[r²SCAN+rVV10] K4Na2SbAs (P-6m2): average QTAIM atomic volume of K = 25.5 Å^3, average QTAIM atomic volume of Na = 13.9 Å^3, average QTAIM atomic volume of Sb = 76.2 Å^3, average QTAIM atomic volume of As = 68.2 Å^3
[DFT-r2SCAN] Cr5InSe8 (C2/m): number of electrons in occupied 5s states per In atom = 1.8, VBM-referenced center of mass of the occupied In 5s partial DOS = -3.81 eV, number of electrons in occupied 5p states per In atom = 0.9, number of electrons in occupied 3d states per Cr atom = 4.7, VBM-referenced center of mass of the occupied Cr 3d partial DOS = -2.37 eV, number of electrons in occupied 4p states per Se atom = 4.6
[r²SCAN with HSE06 band edges] sulvanite Cu3NbS4 (P-43m), S vacancy (remark: further charges may be stable): zero-phonon line for electron capture in charge state +1 = 1.36 eV, dFC (electron capture, initial charge state +1) = 0.35 eV, ⟨ħω⟩ (e⁻ capture, initial q = +1) = 14 meV, free-to-bound emission peak (radiative electron capture, initial q = +1) = 1.01 eV
[r²SCAN+U] MoVCrO7 (P-1): splitting between the top valence band and the next same-spin band = 0.01 eV
[HSE06 with spin–orbit coupling] Sr3CrN3 (P63/m): intrinsic Seebeck coefficient at room temperature with DOS scattering = -8 uV/K, intrinsic Seebeck coefficient at 600 K with DOS scattering = -18 uV/K, intrinsic Seebeck coefficient at 900 K with DOS scattering = -20 uV/K
[HSE06 with spin–orbit coupling] AlGaN (62.5% Al)–AlGaN (68.75% Al) heterointerface on a (10−10) Al0.6875Ga0.3125N substrate (remark: this method failed a lab check: barrier for holes): VBO (Al0.625Ga0.375N − Al0.6875Ga0.3125N) = 0.0596 eV
[DFT-r2SCAN] Mn6Ge2P (P-62m): heat of formation = -0.33 eV/atom
[r²SCANh, of the electrons alone, at long wavelengths] hexagonal perovskite Nb4Ba5O15: birefringence δ = 0.126, optical index n = 2.104